Simulation summary

Q: What does r²SCAN+rVV10 give for CsHgAsS<sub>3</sub> (space group P2<sub>1</sub>/c, no. 14)?
A: The cell volume V (Z = 4) is 702.5 Å³.

Task: estimate the MACE-MPA-0 (machine-learned potential) result for BaAg<sub>2</sub>O<sub>2</sub> (space group I4<sub>1</sub>/amd, no. 141).
Answer: cell volume V 394.7 Å³ and number of atoms in the cell 20

Task: estimate the DFT-PBEsol result for CaZnGe (space group P-6m2, no. 187).
Answer: cell volume V 191.6 Å³ and number of formula units Z 3

Q: What does DFT-HSE06 give for Pb<sub>2</sub>ZrTiO<sub>6</sub> (space group I4mm, no. 107)?
A: The cell volume V (20 atoms) is 272.0 Å³.